{"compound": "ordered ZrSe0.5Te1.5", "space_group": "P3m1", "method": "rev-vdW-DF2", "unit-cell volume [Å³]": 175.3, "number of atoms in the cell": 6}
{"compound": "anyuiite (AuPb2)", "method": "SCAN", "cell volume [Å³]": 307.3, "number of atoms in the cell": 12}
{"compound": "Nb5Bi", "space_group": "Cmmm", "method": "HSE06", "volume of the unit cell [Å³]": 225.0, "number of formula units Z": 2, "volume per atom [Å³]": 18.75}
{"compound": "Pa2ZrO6S", "space_group": "P-3m1", "method": "r2SCAN+rVV10", "volume of the unit cell [Å³]": 293.6, "number of formula units Z": 2}
{"compound": "B2NP", "space_group": "R3m", "method": "LDA", "volume of the conventional unit cell (hexagonal axes) [Å³]": 102.7, "number of formula units Z": 3}
{"compound": "Bi3Hf4SbZn4", "space_group": "I4mm", "method": "PET-OMAD-S (machine-learned potential)", "volume of the unit cell (Z = 2) [Å³]": 515.2}
{"compound": "zinc-blende GaSb", "method": "PBE+D3(BJ)", "unit cell volume (Z = 4) [Å³]": 230.7}
{"compound": "MgTc2Zr3", "space_group": "P4/mmm", "method": "r2SCAN", "volume of the conventional unit cell (Z = 1) [Å³]": 116.9}